DFT results

Within DFT (PBEsol), the Ni-Cu-Ag-Al compound Ni₆CuAgAl₈ (#65) is found to have an average nearest-neighbor distance around Cu (CN = 14) of 2.719 angstrom.